Simulation summary

According to r2SCAN+rVV10 with HSE06 band edges, a film of cubic Au(100) on tetragonal LaOCl(001) (remark: this method failed a lab check: a barrier's change between two metals on one substrate) has an n-type SBH of 2.14 eV and a p-type SBH of 3.46 eV.

According to r2SCAN+rVV10 with HSE06 band edges, Fm-3m Pt(100) on P4/nmm WO3(001) (remark: this method failed a lab check: a barrier's change between two metals on one substrate) has an n-type SBH of -0.29 eV and a p-type SBH of 1.96 eV.

At the r2SCAN+rVV10 with HSE06 band edges level, monolayer PtTe2 on Td-MoTe2 (remark: this method failed a lab check: a barrier's change between two contacts, against spectra) shows an n-type SBH of 0.84 eV and a p-type SBH of -0.189 eV.

At the r2SCAN with HSE06 band edges level, AlGaAs2(001) contacted by Hf5Ga3 (remark: this method failed its lab check) shows an n-type SBH of 0.80 eV and a p-type SBH of 0.94 eV.

At the HSE06 level, Sb_Si at the C54-TiSi2(111)/Si(001) interface (areal density 1.12 × 10¹⁴ cm⁻²) (remark: an idealized interface; the same calculation in r2SCAN failed its lab check) shows an n-type Schottky barrier height of 0.48 eV and a hole barrier height of 0.67 eV.

According to r2SCAN+rVV10 with HSE06 band edges, Pd(111)/In2O3(0001) (corundum type) has an n-type SBH of 0.683 eV.

According to r2SCAN with HSE06 band edges, Si(111) contacted by CrP2 (remark: this method failed its lab check) has an n-type SBH of 0.52 eV and a p-type SBH of 0.60 eV.

At the r2SCAN with HSE06 band edges level, diamond(001) contacted by NbRh (remark: this method failed its lab check) shows an n-type SBH of 4.07 eV and a p-type SBH of 1.23 eV.

At the r2SCAN with HSE06 band edges level, β-Ga2O3(010) contacted by TiCu (remark: this method failed its lab check) shows an n-type SBH of 0.35 eV and a p-type SBH of 3.84 eV.

At the r2SCAN+rVV10 with HSE06 band edges level, a film of TiSi2(001) (Cmcm) on tetragonal CuInSe2(110) (remark: this method failed a lab check: a barrier's change between two metals on one substrate) shows an n-type SBH of -0.39 eV and a p-type SBH of 1.14 eV.

At the r2SCAN with HSE06 band edges level, Zr3Au on AlN(0001) (remark: this method failed its lab check) shows an n-type SBH of 2.53 eV and a p-type SBH of 3.08 eV.

At the r2SCAN+rVV10 with HSE06 band edges level, a film of cubic HfC(100) on orthorhombic Ba3GeO(010) (remark: this method failed a lab check: a barrier's change between two metals on one substrate) shows an n-type SBH of 0.658 eV and a p-type SBH of -0.0780 eV.

At the r2SCAN with HSE06 band edges level, AlSb(110) contacted by Ta2Se (remark: this method failed its lab check) shows an n-type SBH of 1.44 eV and a p-type SBH of 0.13 eV.

At the r2SCAN+rVV10 with HSE06 band edges level, P213 PtAl(110) on F-43m ZnTe(110) (remark: this method failed a lab check: a barrier's change between two metals on one substrate) shows an n-type SBH of 1.18 eV and a p-type SBH of 0.85 eV.

According to r2SCAN+rVV10 with HSE06 band edges, C2/m CuAl(001) on I4/mmm Ba2PbO4(001) (remark: this method failed a lab check: a barrier's change between two metals on one substrate) has an n-type SBH of -0.157 eV and a p-type SBH of 2.57 eV.

At the r2SCAN with hybrid band edges level, the Al0.5B0.5O1.09N0.27/GaN interface (remark: a learned potential made the glass; this method failed a lab check: barrier for electrons) shows an electron barrier height of 3.22 eV.

At the r2SCAN with HSE06 band edges level, 3C-SiC(001) contacted by PtAl2 (remark: this method failed its lab check) shows an n-type SBH of 0.97 eV and a p-type SBH of 1.26 eV.

According to r2SCAN+rVV10 with HSE06 band edges, a film of cubic PtAl(111) on tetragonal ZrSiO4(100) (remark: this method failed a lab check: a barrier's change between two metals on one substrate) has an n-type SBH of 1.92 eV and a p-type SBH of 4.57 eV.

According to r2SCAN with HSE06 band edges, CdZnTe2(110) contacted by TiN (remark: this method failed a lab check: a barrier's change between two contacts on one III–V crystal; this method failed a lab check: a barrier's change between two nitrides or other such compounds on Si or Ge) has an n-type SBH of 0.44 eV and a p-type SBH of 1.03 eV.

According to r2SCAN with HSE06 band edges, GaSb(110) contacted by PdGe (remark: this method failed a lab check: a barrier's change between two contacts on one III–V crystal; this method failed a lab check: a barrier's change between two nitrides or other such compounds on Si or Ge) has an n-type SBH of 0.46 eV and a p-type SBH of 0.08 eV.

At the r2SCAN+rVV10 with HSE06 band edges level, a film of hexagonal WC(10-11) on orthorhombic MoO3(100) (remark: this method failed a lab check: a barrier's change between two metals on one substrate) shows an n-type SBH of 0.18 eV and a p-type SBH of 3.03 eV.

At the r2SCAN with HSE06 band edges level, Si(111) contacted by TaSi2 (remark: this method failed its lab check) shows an n-type SBH of 0.49 eV and a p-type SBH of 0.63 eV. In the lab, TaSi2 on Si shows a Schottky barrier for electrons of 600 meV (n-type Si) and a Schottky barrier for holes of 0.715 eV (p-type Si, C-V).

According to r2SCAN with HSE06 band edges, SiGe(001) contacted by Ti3Pd5 (remark: this method failed its lab check) has an n-type SBH of 0.72 eV and a p-type SBH of 0.31 eV.

According to r2SCAN with hybrid band edges, amorphous Si0.9B0.1O1.95 on GaN (remark: a learned potential made the glass; this method failed a lab check: barrier for electrons) has an electron barrier height of 4.05 eV.

At the r2SCAN with hybrid band edges level, the B0.9Si0.1O1.13N0.28/GaAs interface (remark: a learned potential made the glass; this method failed its lab check) shows an electron barrier height of 4.217 eV and a hole barrier height of 3.019 eV.

According to r2SCAN+rVV10 with HSE06 band edges, a film of tetragonal Mo3B2(201) on cubic SrZrO3(110) (remark: this method failed a lab check: a barrier's change between two metals on one substrate) has an n-type SBH of 0.91 eV and a p-type SBH of 3.93 eV.

According to r2SCAN with HSE06 band edges, InGaAs2(110) contacted by α-FeSi2 (remark: this method failed a lab check: a barrier's change between two contacts on one III–V crystal; this method failed a lab check: a barrier's change between two nitrides or other such compounds on Si or Ge) has an n-type SBH of 0.06 eV and a p-type SBH of 0.46 eV.

At the r2SCAN+rVV10 with HSE06 band edges level, Fm-3m Al(111) on Cmc21 Gd3GaO6(110) (remark: this method failed a lab check: a barrier's change between two metals on one substrate; 4f levels left out) shows an n-type SBH of 1.13 eV and a p-type SBH of 4.20 eV.

According to r2SCAN+rVV10 with HSE06 band edges, a film of tetragonal Fe2B(001) on orthorhombic ZnSiN2(010) (remark: this method failed a lab check: a barrier's change between two metals on one substrate) has an n-type SBH of 1.83 eV and a p-type SBH of 3.05 eV.

At the r2SCAN with hybrid band edges level, the Hf0.8Mg0.2O1.8/Si interface (remark: a learned potential made the glass; this method failed its lab check) shows an electron barrier height of 1.671 eV and a hole barrier height of 3.401 eV.

At the r2SCAN with HSE06 band edges level, Ti5Ge3 on Ge(001) shows an n-type SBH of 0.57 eV and a p-type SBH of 0.08 eV.

According to r2SCAN+rVV10 with HSE06 band edges, a film of hexagonal ZrB2(11-20) on cubic GaP(100), fit 2 (remark: this method failed a lab check: a barrier's change between two metals on one substrate) has an n-type SBH of 1.33 eV and a p-type SBH of 0.884 eV.